DFT results

Task: estimate the r2SCAN result for hexagonal TiCrGaC (No. 186).
Answer: volume 12.4 Å³ per atom

Task: estimate the r2SCAN result for monoclinic Cs2AuGaH6 (No. 8).
Answer: energy of formation -0.28 eV per atom

Q: What does BEEF-vdW give for tetragonal VHfS4 (No. 82) (remark: doubtful: it includes the strain energy of another functional's geometry)?
A: The energy of formation is -0.98 eV per atom.

Task: estimate the r2SCAN shifted to the HSE06 gap+SOC result for monoclinic Pb4SeCl6 (No. 8).
Answer: refractive index at 589 nm (at 48° from a) 2.65, refractive index at 589 nm (along b) 2.68 and refractive index at 589 nm (at 17° from c) 2.73

Q: What does r2SCAN give for monoclinic RhTi2Te4 (No. 12)?
A: The field gradient Vzz (Rh) is 3.71 ×10²¹ V/m², the field gradient's asymmetry (Rh) is 0.60, the field gradient Vzz (Ti) is 2.10 ×10²¹ V/m², the field gradient's asymmetry (Ti) is 0.25, the quadrupole coupling size (Ti) is 12.5 MHz and the highest NQR line (Ti) is 2.67 MHz.

Task: estimate the r2SCAN result for trigonal In3Al3N2As4 (No. 156).
Answer: density of states within about 0.4 eV of the Fermi level 0.080 states/eV per atom

Task: estimate the r2SCAN result for tetragonal NpCuAs2 (No. 129).
Answer: mean Bader charge (Np) 1.53 e, mean Bader charge (Cu) 0.12 e and mean Bader charge (As) -0.82 e

Q: What does r2SCAN give for orthorhombic Eu2Si (No. 62)?
A: The shear modulus is 16.1 GPa, the Young's modulus is 41.6 GPa, the Poisson ratio is 0.29, the density is 6.29 g/cm³, the hydrostatic bulk modulus is 30.3 GPa and the universal anisotropy index is 2.3.

Q: What does r2SCAN+rVV10 and r2SCAN give for Pb3SI3Br (P21/m)?
A: The mean longitudinal polar phonon is 15 meV.

Task: estimate the Stillinger-Weber (force field) result for Cd3Hg2Zn3S8 (P3m1).
Answer: lowest optical phonon at the zone centre (negative if imaginary) 26.41 cm⁻¹

Q: What does r2SCAN give for hexagonal HfIrIn (No. 189)?
A: The field gradient's asymmetry (Hf) is 0.90, the field gradient Vzz (In) is 11.1 ×10²¹ V/m² and the field gradient's asymmetry (In) is 0.27.

Q: What does MS-PBEl give for orthorhombic ZrTiIr (No. 74)?
A: The density of states within about 0.2 eV of the Fermi level is 0.742 states/eV per atom.

Task: estimate the r2SCAN with HSE06 band edges result for O_i in orthorhombic Zr3O3N2 (No. 63) (defect formation energy minimized over growth conditions).
Answer: formation energy with Fermi level at valence band top (charge -2) 7.22 eV

Q: What does r2SCAN shifted to the HSE06 gap give for Dy2ZnS4 (Pnma) (remark: 4f levels left out)?
A: The onset of direct absorption at 1 per μm is 3.76 eV, the theoretical onset above band gap is 0.44 eV, the onset of direct absorption at 10 per μm is 4.16 eV, the direct absorption at 589 nm is 0.00 per μm and the efficiency of an ideal solar cell 0.5 μm thick by direct absorption is 0.7 %.

Q: What does r2SCAN give for MoRh2B4 (Immm)?
A: The volume is 9.3 Å³ per atom.

Q: What does r2SCAN give for the (100) tetragonal Sr2ZnGe2O7 surface (No. 113) (top layer a half-occupied layer of ZnO, then O, from the bulk band edges)?
A: The surface electron affinity is 2.69 eV.

Q: What does r2SCAN give for trigonal AgScPt2Ga2 (No. 164)?
A: The volume is 16.5 Å³ per atom.

Task: estimate the r2SCAN result for tetragonal Sr5Al2Bi (No. 140).
Answer: theoretical band gap with spin-orbit coupling 0.00 eV

Task: estimate the r2SCAN result for tetragonal NbIrAuZn (No. 99).
Answer: field gradient Vzz (Nb) 2.47 ×10²¹ V/m², field gradient's asymmetry (Nb) 0.00, quadrupole coupling size (Nb) 19.1 MHz, highest NQR line (Nb) 3.18 MHz, field gradient Vzz (Zn) 1.22 ×10²¹ V/m² and field gradient's asymmetry (Zn) 0.00

Q: What does r2SCAN give for tetragonal La3Ru2B2N3 (No. 139)?
A: The mean interband ε2 from 800 to 2500 nm is 17.

Task: estimate the r2SCAN+SOC result for holes in the valence band of rocksalt potassium hydride.
Answer: Seebeck coefficient at 900 K (doping 1e+18 per cm³) 890 μV/K, Seebeck coefficient at 900 K (doping 1e+19 per cm³) 692 μV/K, Seebeck coefficient at 900 K (doping 1e+20 per cm³) 493 μV/K and Seebeck coefficient at 900 K (doping 1e+21 per cm³) 296 μV/K

Q: What does r2SCAN+rVV10 give for tetragonal Y4SbTe7 (No. 115)?
A: The mean Bader basin volume (Y) is 16.4 Å³, the mean Bader basin volume (Sb) is 30.4 Å³ and the mean Bader basin volume (Te) is 35.4 Å³.

Q: What does r2SCAN give for La6NbNi (P21/m)?
A: The density is 6.49 g/cm³, the cohesive energy is 4.27 eV/atom and the states at Fermi level is 1.07 per eV per atom.

Q: What does r2SCAN+rVV10 shifted to the HSE06 gap give for CsP (P212121)?
A: The theoretical onset above band gap is 0.26 eV, the onset of direct absorption at 10 per μm is 2.28 eV, the direct absorption at 589 nm is 8.7 per μm and the efficiency of an ideal solar cell 0.5 μm thick by direct absorption is 23.4 %.